First-principles data

Crystal & Space group & Functional & CBM effective mass [mₑ] \\
\hline
monoclinic Cs$_{2}$HfCl$_{2}$F$_{4}$ & C2/m, #12 & r2SCAN+rVV10 & 3.80 \\